Calculated properties

| Formula | Space group | Method | Result |
|---|---|---|---|
| Cu2InAlSe2S2 | C2 | r²SCAN | average on-site force constant of Cu 57 N/m; average on-site force constant of In 148 N/m; average on-site force constant of Al 177 N/m; average on-site force constant of Se 145 N/m; average on-site force constant of S 150 N/m |
| monoclinic BaAuO$_2$ | C2/m, no. 12 | r²SCAN | average on-site force constant of Ba 85 N/m; average on-site force constant of Au 295 N/m; average on-site force constant of O 155 N/m |
| orthorhombic SrMg$_{14}$FeO$_{16}$ | Pmmm, no. 47 | r2SCAN+U | average on-site force constant of Sr 332 N/m; average on-site force constant of Mg 163 N/m; average on-site force constant of Fe 226 N/m; average on-site force constant of O 180 N/m |
| monoclinic Pt$_2$GeO$_6$ | C2/m, no. 12 | r2SCAN+rVV10 | average on-site force constant of Pt 743 N/m; average on-site force constant of Ge 357 N/m; average on-site force constant of O 277 N/m |
| monoclinic Ba$_2$Sn$_3$S$_8$ | C2/m, no. 12 | r2SCAN+rVV10 | average on-site force constant of Ba 77 N/m; average on-site force constant of Sn 169 N/m; average on-site force constant of S 108 N/m |
| cubic Laves phase CaPd$_2$ | - | r²SCAN | average on-site force constant of Ca 63 N/m; average on-site force constant of Pd 122 N/m |
| cubic NaSr$_4$B$_3$N$_6$ | Im$\bar{3}$m, no. 229 | r²SCAN | average on-site force constant of Na 82 N/m; average on-site force constant of Sr 93 N/m; average on-site force constant of B 577 N/m; average on-site force constant of N 339 N/m |
| monoclinic La$_3$AsO$_3$ | C2/m, no. 12 | r²SCAN | average on-site force constant of La 162 N/m; average on-site force constant of As 68 N/m; average on-site force constant of O 114 N/m |
| PdB2S4O16 | P-1 | r2SCAN+rVV10 | average on-site force constant of Pd 339 N/m; average on-site force constant of B 474 N/m; average on-site force constant of S 1239 N/m; average on-site force constant of O 418 N/m |
| rhombohedral Ca$_3$NiTiO$_6$ | R$\bar{3}$c, no. 167 | r2SCAN+U | average on-site force constant of Ca 131 N/m; average on-site force constant of Ni 125 N/m; average on-site force constant of Ti 367 N/m; average on-site force constant of O 166 N/m |
| MgTe | R3m | r2SCAN+rVV10 | average on-site force constant of Mg 81 N/m; average on-site force constant of Te 93 N/m |
| hexagonal Al$_5$C$_3$N | P6$_3$mc, no. 186 | r²SCAN | average on-site force constant of Al 272 N/m; average on-site force constant of C 320 N/m; average on-site force constant of N 258 N/m |
| cubic Cs$_2$PoI$_6$ | Fm$\bar{3}$m, no. 225 | r2SCAN+rVV10 | average on-site force constant of Cs 12 N/m; average on-site force constant of Po 145 N/m; average on-site force constant of I 41 N/m |
| BaTh(PO4)2 | C2/c | r²SCAN | average on-site force constant of Ba 60 N/m; average on-site force constant of Th 300 N/m; average on-site force constant of P 1007 N/m; average on-site force constant of O 321 N/m |
| huntite CaMg$_3$(CO$_3$)$_4$ | - | r²SCAN | average on-site force constant of Ca 117 N/m; average on-site force constant of Mg 165 N/m; average on-site force constant of C 929 N/m; average on-site force constant of O 418 N/m |
| triclinic CuMgP$_2$O$_7$ | P$\bar{1}$, no. 2 | r²SCAN | average on-site force constant of Cu 194 N/m; average on-site force constant of Mg 158 N/m; average on-site force constant of P 1016 N/m; average on-site force constant of O 375 N/m |
| rhombohedral Tl$_2$CaO$_2$ | R$\bar{3}$m, no. 166 | r2SCAN+rVV10 | average on-site force constant of Tl 65 N/m; average on-site force constant of Ca 139 N/m; average on-site force constant of O 92 N/m |
| cubic LiCoC$_4$O$_4$ | P$\bar{4}$3m, no. 215 | r²SCAN | average on-site force constant of Li 67 N/m; average on-site force constant of Co 607 N/m; average on-site force constant of C 681 N/m; average on-site force constant of O 540 N/m |
| rhombohedral Ga$_2$Hf$_5$N$_3$ | R$\bar{3}$m, no. 166 | r²SCAN | average on-site force constant of Ga 97 N/m; average on-site force constant of Hf 239 N/m; average on-site force constant of N 213 N/m |
| Heusler Ni$_2$VAl | - | r²SCAN | average on-site force constant of Ni 66 N/m; average on-site force constant of V 163 N/m; average on-site force constant of Al 163 N/m |
| orthorhombic Th$_2$B$_2$C$_3$ | Pnnm, no. 58 | r²SCAN | average on-site force constant of Th 200 N/m; average on-site force constant of B 306 N/m; average on-site force constant of C 275 N/m |
| Cs2AgAuCl6 | I4/mmm | r2SCAN+rVV10 | average on-site force constant of Cs 21 N/m; average on-site force constant of Ag 98 N/m; average on-site force constant of Au 247 N/m; average on-site force constant of Cl 67 N/m |
| monoclinic Pb$_2$As$_3$O$_6$Br | P2$_1$/m, no. 11 | r²SCAN | average on-site force constant of Pb 91 N/m; average on-site force constant of As 377 N/m; average on-site force constant of O 203 N/m; average on-site force constant of Br 24 N/m |
| Al2CS | I-42d | r²SCAN | average on-site force constant of Al 229 N/m; average on-site force constant of C 315 N/m; average on-site force constant of S 168 N/m |
| tetragonal LaRu$_2$Si$_2$ | I4/mmm, no. 139 | r²SCAN | average on-site force constant of La 94 N/m; average on-site force constant of Ru 250 N/m; average on-site force constant of Si 192 N/m |
| HfVBr6 | P-31m | r2SCAN+U+rVV10 | average on-site force constant of Hf 201 N/m; average on-site force constant of V 135 N/m; average on-site force constant of Br 83 N/m |
| rhombohedral TlCd(NO$_2$)$_3$ | R3, no. 146 | r²SCAN | average on-site force constant of Tl 21 N/m; average on-site force constant of Cd 112 N/m; average on-site force constant of N 643 N/m; average on-site force constant of O 354 N/m |
| β-Y$_2$NCl$_3$ | C2/m, no. 12 | r²SCAN | average on-site force constant of Y 190 N/m; average on-site force constant of N 196 N/m; average on-site force constant of Cl 74 N/m |
| rhombohedral Sr$_3$YRhO$_6$ | R$\bar{3}$c, no. 167 | r²SCAN | average on-site force constant of Sr 118 N/m; average on-site force constant of Y 287 N/m; average on-site force constant of Rh 488 N/m; average on-site force constant of O 155 N/m |
| orthorhombic Ba$_3$Al$_2$N$_4$ | Pnna, no. 52 | r²SCAN | average on-site force constant of Ba 93 N/m; average on-site force constant of Al 308 N/m; average on-site force constant of N 178 N/m |
| KAuS | Cmcm | r2SCAN+rVV10 | average on-site force constant of K 31 N/m; average on-site force constant of Au 128 N/m; average on-site force constant of S 135 N/m |
| orthorhombic SrLa$_2$O$_4$ | Pnma, no. 62 | r²SCAN | average on-site force constant of Sr 92 N/m; average on-site force constant of La 203 N/m; average on-site force constant of O 103 N/m |